DFT results

When YRu₂GeSi (I4mm) is calculated with DFT-PBEsol, the cell volume per atom is 16.8 Å³ per atom.

We ran DFT-HSE06 on MoBr₆ (R3̄) and found that its calculated band gap is 0.78 eV.

When La₂AlSi₂ (Immm) is calculated with PET-OMAD-S (machine-learned potential), the bulk elastic modulus is 68 GPa.

When ThCu₂ (P6/mmm) is calculated with DFT-r2SCAN, the mean Bader atomic volume of thorium is 22.8 Å³ and the mean Bader atomic volume of copper is 17.4 Å³.

We ran DFT-r2SCAN on YMg₂CBi (P4/mmm) and found that its Y 4d partial density of states at the Fermi level per eV per Y atom is 0.14, its C 2p partial density of states at the Fermi level per eV per C atom is 0.17, its Bi 6s partial density of states at the Fermi level per eV per Bi atom is 0.003 and its Bi 6p partial density of states at the Fermi level per eV per Bi atom is 0.11.

We ran DFT-r2SCAN on BaMo₂TeO₉ (P2₁) and found that its specific heat capacity at constant volume cV (T = 298 K) is 0.406 kJ/(kg K).

When Mo₅Si₃(110) (I4/mcm) on a Ho(0001) (P6₃/mmc) substrate is calculated with r²SCAN+rVV10, the work of interfacial separation is 3.51 J m⁻², the minimum atom–atom distance between film and substrate is 2.80 angstrom and the junction contact potential is 1.18 eV.

When Sr6SbAs2Br3 (C2/m) is calculated with mTASK (remark: doubtful), the me* is 0.48 m_e.